1. TaVRu (I4mm, no. 107): r2SCAN reflectivity at 450 nm 60 %, reflectivity at 550 nm 59 %, reflectivity at 633 nm 57 %, reflectivity at 650 nm 56 %
2. Hf3CuO (Cmcm, no. 63): r2SCAN reflectivity at 450 nm 47 %, reflectivity at 550 nm 49 %, reflectivity at 633 nm 51 %, reflectivity at 650 nm 51 %
3. Pd5AuZn6 (Cmmm): r2SCAN reflectivity at 450 nm 46 %, reflectivity at 550 nm 56 %, reflectivity at 633 nm 67 %, reflectivity at 650 nm 69 %
4. Sr2Zn2Si (C2/m, no. 12): r2SCAN reflectivity at 450 nm 40 %, reflectivity at 550 nm 46 %, reflectivity at 633 nm 49 %, reflectivity at 650 nm 49 %
5. CaAg4Sn12 (Im-3, no. 204): r2SCAN reflectivity at 450 nm 68 %, reflectivity at 550 nm 71 %, reflectivity at 633 nm 75 %, reflectivity at 650 nm 75 %
6. Sc3ZrAl8 (R3m, no. 160): r2SCAN reflectivity at 450 nm 56 %, reflectivity at 550 nm 63 %, reflectivity at 633 nm 63 %, reflectivity at 650 nm 62 %
7. Sc2PdGa9 (P4/mmm, no. 123): r2SCAN reflectivity at 450 nm 70 %, reflectivity at 550 nm 70 %, reflectivity at 633 nm 70 %, reflectivity at 650 nm 70 %
8. TaVB4 (Immm, no. 71): r2SCAN reflectivity at 450 nm 49 %, reflectivity at 550 nm 64 %, reflectivity at 633 nm 71 %, reflectivity at 650 nm 72 %